Computed values

M-yttrium tantalate (C2/c)
functional: DFT (r2SCAN)
unit-cell volume: 295.2 Å³
number of formula units Z: 4
volume per atom: 12.30 Å³

H2Mg2O3 (P-3m1)
functional: r2SCAN+D3(BJ)
unit-cell volume (7 atoms): 58.18 Å³

Ca2AsCl (P3m1)
functional: MS2
unit-cell volume (Z = 1): 120.8 Å³
volume per atom: 30.19 Å³

GaAlP2 (Cm)
functional: DFT (PBEsol)
unit-cell volume: 324.5 Å³
number of formula units Z: 4
volume per atom: 20.28 Å³

Al2Cr3MoC2 (P3m1)
functional: DFT (PBEsol)
unit-cell volume (8 atoms): 91.08 Å³

silicon monosulfide (Imma)
functional: rev-vdW-DF2
unit-cell volume: 190.6 Å³
number of formula units Z: 4

Ta2TiSi6 (C222)
functional: DFT (PBEsol)
unit-cell volume (18 atoms): 254.3 Å³

Zn2Mg3CdTe6 (Cm)
functional: SevenNet-l3i5+D3(BJ) (machine-learned potential)
unit-cell volume: 763.1 Å³
number of formula units Z: 2

BiNaRb2 (Cmcm)
functional: MACE-MPA-0 (machine-learned potential)
unit-cell volume (Z = 4): 730.8 Å³
volume per atom: 45.68 Å³

Ni2O(SO4)2·9H2O (P1)
functional: r2SCAN+rVV10
unit-cell volume: 332.8 Å³
number of atoms in the cell: 40

Ga2CoRu (C2/m)
functional: SOGGA11
unit-cell volume: 106.3 Å³
number of atoms in the cell: 8

Sc2SbS3Br3 (P21/m)
functional: r2SCAN+D4
unit-cell volume (18 atoms): 489.2 Å³

Ga4Se3S (Cm)
functional: HSE06+D3(BJ)
unit-cell volume: 365.7 Å³
number of atoms in the cell: 16
volume per atom: 22.86 Å³

SnRb8GeS8 (F-43m)
functional: DFT (PBEsol)
unit-cell volume: 2324 Å³
number of formula units Z: 4

TaSc5C4 (Cm)
functional: r2SCAN+rVV10
unit-cell volume: 300.0 Å³
number of atoms in the cell: 20

alpha-silver antimony sulfide (C2/c)
functional: hybrid DFT (HSE06)
unit-cell volume: 795.8 Å³
number of formula units Z: 8